DFT results

r2SCAN with HSE06 band edges run on TlLi5O4 [P42/nmc], Dy_Tl finished: unpaired electrons outside 4f shells (charge +1) = 1, unpaired electrons outside 4f shells (charge 0) = 0.00